DFT results

Compound  Space group  System  Functional  Remark  Result
HfNBr/PtSe₂ bilayer  -  -  r2SCAN+rVV10  -  binding energy between the layers 13.6 meV/Å²; vdW gap width 3.55 Å; interface dipole Δ -0.109 eV
ScGaN2  P3m1  -  r²SCAN  -  ρ_calc 5.06 g/cc; ΔE vs. competing phases 191 meV per atom; E_coh 5.34 eV per atom
In₃Li  Pm3̄m  -  GGA-PBEsol  doubtful: two programs disagree under PBEsol  bulk resistivity at room temperature 8.9 micro-ohm cm
Rb₂KInCl₄  P2/m  -  r2SCAN+rVV10  -  magnitude of e²qQ/h at the In site 9.87 MHz; maximum indium nuclear quadrupole resonance (NQR) frequency 1.52 MHz
ordered W₀.₃₇₅Mo₀.₆₂₅  P4̄m2  -  PET-OMAD-S (machine-learned potential)  -  lowest ω_opt(Γ) (< 0 if imaginary) 127.5 cm⁻¹
TaRu  Pmma  -  r²SCAN  -  DOS(EF) (with SOC) 0.46 per eV per atom; cohesive energy including spin-orbit coupling 7.22 eV per atom
W₈Mo  I4/mmm  (1 1 0)-oriented surface, film 20.0 angstroms in thickness  r2SCAN+SOC  -  work function 4.90 eV
Lu₃ScSe₃O₄  Amm2  -  r²SCAN  doubtful: the k-mesh, or the interpolation on it, may be too coarse  direction-averaged optical dielectric constant 16.38
Mg₃WO₆  R3̄  hole-type charge carriers  r2SCAN with spin–orbit coupling  The holes are so heavy that they may hop rather than move in bands, which the calculation assumes  maximum power factor per unit relaxation time (PF/τ) at 300 K 13 ×10¹⁰ W/(m K² s); maximum power factor per unit relaxation time (PF/τ) at 600 K 16 ×10¹⁰ W/(m K² s); maximum power factor per unit relaxation time (PF/τ) at 900 K 17 ×10¹⁰ W/(m K² s)
yttrium fluorosulfide  C2/m  -  r²SCAN  -  hole eff. mass (b direction) 0.77 m_e; m*h,a 0.93 m_e; hole effective mass perpendicular to the ab plane 27 m_e
La₂Rh₂Au  P2/m  -  PBEsol+DMFT  -  largest lasting magnetic moment of any d shell in the paramagnetic regime 0.048 μB; instantaneous d-shell moment (maximum over sites) 1.190 μB; quasiparticle mass enhancement 1/Z 1.058
Mn₂Fe  Cmcm  -  r²SCAN  -  imaginary dielectric function ε2 (interband only) at 3 eV 16; imaginary dielectric function ε2 (interband only) at 5 eV 7.7
γ-yttrium pyrosilicate  -  Pr_Y center, at the chemical potential limit most favorable to the defect  r2SCAN with HSE06 band edges  -  formation energy (charge 0, Fermi level at VBM) 0.29 eV
KCuTe  P6₃/mmc  300 K  r2SCAN+rVV10  -  v_median of heat carriers along the axis of smallest κ 1.5 km s⁻¹; median relaxation time of heat-carrying phonons along the lowest-κ direction 13 ps
Ta₂Fe₃Al  P6₃/mmc  -  r²SCAN  -  imaginary dielectric function ε2 (interband only) at 0.5 eV 86; imaginary dielectric function ε2 (interband only) at 0.75 eV 65; imaginary dielectric function ε2 (interband only) at 1 eV 54; imaginary dielectric function ε2 (interband only) at 1.25 eV 41; imaginary dielectric function ε2 (interband only) at 1.5 eV 34; imaginary dielectric function ε2 (interband only) at 2 eV 25
orthorhombic Sr₃As₄ (010)/orthorhombic V₂MoO₈ (010)  -  -  r2SCAN+rVV10  -  separation work 1.48 J/m²; shortest nearest-neighbor distance across the interface 2.37 Å